Simulation summary

At the r²SCAN+U level, Mn1 O4 Ti1 [I4_1/a] shows a unit cell volume of 473.8 Å³ and a number of formula units Z of 8.